Computed values

According to HISS, MgCd2Hg2Se5 (I-4m2, no. 119) (uniaxially strained by -3.6% along [110]) has a theoretical smallest direct gap of 1.217 eV, an energy relative to the unstrained cell of 3.130 meV/atom and a uniaxial stress, positive in tension of -0.934 GPa.
At the r2SCAN+rVV10 level, Ga4SnSb2Se (001) (I-42m, no. 121) (terminated by half a plane of Ga, with SnSe beneath, from the bulk band edges) shows a surface electron affinity of 4.15 eV.
At the r2SCAN, from the Fermi surface level, AgIn (Pm-3m, no. 221) shows a mean plasma frequency of 9.44 eV.
At the r²SCAN level, LiYCu2P2 (P-3m1, no. 164) shows a shear modulus of 61.9 GPa, a Young's modulus of 152 GPa, a Poisson ratio of 0.23, a density of 5.27 g/cm³, a hydrostatic bulk modulus of 89.1 GPa and a universal anisotropy index of 1.4.
According to r²SCAN, ScAu4Zn2Al (R-3m, no. 166) has a reflectance (450 nm) of 63 %, a reflectance (550 nm) of 66 %, a reflectance (633 nm) of 68 % and a reflectance (650 nm) of 69 %.
According to GFN1-xTB (tight binding), Zr4PSe5 (C2/m) has a volume of 23.7 Å³ per atom.
At the r2SCAN+SOC level, C12H17PS (P1, no. 1) shows a valence spin splitting of 5 meV and a conduction spin splitting of 0.00 meV.
According to HSE06+D3(BJ), Hf3TaS6Se2 (C2/m, no. 12) has a formation energy of -1.59 eV per atom.